Calculated properties

Formula & Symmetry & Theory & Result \\
\hline
FeNb2O6 & P42/mnm & DFT (r2SCAN) & total spin moment per formula unit 0.00 μB \\
PdHf$_{2}$Ge$_{2}$ & I4/mmm & DFT (r2SCAN) & total spin moment 0.00 μB per formula unit \\
Hg$_{7}$CuTa$_{24}$Ti$_{8}$ & P4mm & DFT (r2SCAN) & total spin moment 0.00 μB/formula unit \\
GaVRu$_{2}$ & P4/mmm & DFT (r2SCAN) & total spin moment 0.00 μB per formula unit \\